DFT results

According to r2SCAN+U, Mn2Rb3Sb2F13 in C2/m has a volume of the conventional unit cell (40 atoms) of 660.0 Å³ and a volume per atom of 16.50 Å³.

At the PBEsol level, GaTi6C5Sb in P3m1 shows a cell volume (Z = 1) of 156.4 Å³ and a volume per atom of 12.03 Å³.

At the N12 level, Al2CdS4 in P-42m shows a unit-cell volume (7 atoms) of 153.5 Å³.

At the RPBE level, hcp Ag in P63/mmc shows a unit cell volume of 37.39 Å³ and a number of atoms in the cell of 2.

According to r²SCAN, ZrCo2Ag in P4/nmm has a unit cell volume (Z = 2) of 122.0 Å³.

According to HSE06, corderoite (Hg3S2Cl2) in I213 has a unit cell volume of 758.8 Å³ and a number of atoms in the cell of 28.

At the r²SCAN level, alpha-Co shows a cell volume of 21.27 Å³ and a number of atoms in the cell of 2.

At the SevenNet-0+D3(BJ) (machine-learned potential) level, Nb2O5 in Pbam (remark: doubtful: it relaxed to a cell whose proportions differ from the given one's by over 8%) shows a volume of the unit cell (14 atoms) of 237.2 Å³.